Computed values

* SnGeBi$_2$Te$_5$ [#160]: rVV10 heat of formation -0.19 eV per atom
* Sr$_3$Ag$_2$Sb$_4$ [#12]: r2SCAN+rVV10 heat of formation -0.76 eV per atom
* La12Co6Au [Im-3]: DFT (r2SCAN) heat of formation -0.07 eV per atom
* Hf$_3$MoW$_2$N$_6$ [#155]: PET-MAD-S 1.6 (machine-learned potential) heat of formation -0.90 eV per atom
* Pb$_3$BeSSe$_3$ [#8]: hybrid DFT (HSE06) heat of formation -0.56 eV per atom
* Sc$_6$AsSe$_3$S$_2$ [#12]: DFT (r2SCAN) heat of formation -1.90 eV per atom
* Ca2PtSn [P4/mmm]: DFT (r2SCAN) heat of formation -0.82 eV per atom
* Sr2Pd4GaAs3 [P-4m2]: DFT (r2SCAN) heat of formation -0.82 eV per atom
* MgPt$_2$RhO$_6$ [#65]: DFT (r2SCAN) heat of formation -1.14 eV per atom
* CsCuWS$_4$ [#11]: r2SCAN+rVV10 heat of formation -0.86 eV per atom
* Cd$_3$STe$_2$ [#44]: MS2 (remark: doubtful: it includes the strain energy of another functional's geometry) heat of formation -0.46 eV per atom
* LaY$_2$Cu [#123]: SevenNet-0 (machine-learned potential) heat of formation -0.10 eV per atom
* La$_6$Rh$_3$Zn [#11]: DFT (r2SCAN) heat of formation -0.56 eV per atom
* YIrSn [#62]: DFT (r2SCAN) heat of formation -0.91 eV per atom
* MoWSiGe$_3$ [#38], superlattice, 1/1 stacking: DFT (r2SCAN) heat of formation -0.07 eV per atom
* Ni$_2$PtSb [#123]: DFT (r2SCAN) heat of formation -0.14 eV per atom
* Mg$_3$ZnTe$_4$ [#215]: r2SCAN0 heat of formation -1.03 eV per atom
* Rb$_2$CoS$_2$ [#72]: r2SCAN+rVV10 heat of formation -1.04 eV per atom
* Sr$_4$Zr$_3$O$_{10}$ [#61]: hybrid DFT (HSE06) heat of formation -3.34 eV per atom
* Rb$_4$CaF$_6$ [#167]: DFT (r2SCAN) heat of formation -3.24 eV per atom
* InSb3P2As2 [Cm]: PET-OMAD-S (machine-learned potential) heat of formation 0.13 eV per atom
* CsNa$_4$Br$_5$ [#12]: r2SCAN+rVV10 heat of formation -1.80 eV per atom
* Al$_5$Sb$_3$Te$_3$ [#25]: PET-MAD-S 1.6 (machine-learned potential) heat of formation -0.39 eV per atom
* YTaGe [P4/nmm]: DFT (PBEsol) heat of formation -0.66 eV per atom
* Pd$_7$Bi$_2$Te$_2$ [#12]: DFT (r2SCAN) heat of formation -0.26 eV per atom
* rutile MnF$_2$: DFT (r2SCAN) heat of formation -2.89 eV per atom; vs experiment: formation enthalpy = -803 kJ/mol (298 K)
* MgZrCoPt [#216]: DFT (r2SCAN) heat of formation -0.65 eV per atom
* NbMoAgAl$_5$ [#25]: DFT (PBEsol) heat of formation -0.27 eV per atom
* Pd$_2$WTe$_6$ [#162]: rev-vdW-DF2 heat of formation -0.08 eV per atom
* Ca2NiAu3Ga4 [P-4m2]: DFT (r2SCAN) heat of formation -0.56 eV per atom
* ZrMnSb [#62]: DFT (r2SCAN) heat of formation -0.53 eV per atom
* Nowotny–Juza LiCdP: DFT (PBE) heat of formation -0.48 eV per atom